Simulation summary

Compound & Space group & Case & Method & Remark & Result & measured \\
\hline
BaZnP2O7 & P-1 & (100) surface, ending in O over O and BaZnO, from the bulk band edges & r²SCAN & - & E_vac − E_CBM 2.0 eV & - \\
scheelite-type MoSrO4 & I41/a & - & LDA & doubtful: it includes the strain energy of another functional's geometry & ΔE_f -3.0 eV/atom & formation enthalpy -1561.1 kJ/mol (298 K) \\
tetragonal Mo4NbTa5 & P4/mmm & - & r²SCAN & - & first-neighbor distance r(Ta–Mo) 2.76 Å; first-neighbor distance r(Ta–Nb) 2.87 Å & - \\
orthorhombic MgSrSi & Pnma & native Si interstitial, growth conditions most conducive to defect formation & r2SCAN with HSE06 band edges & further charges may be stable & midgap formation energy 2.46 eV & - \\